AlGa2In3Sb6 in P3m1, no. 156
functional: PET-OMat-S (machine-learned potential)
unit-cell volume (12 atoms): 399.8 Å³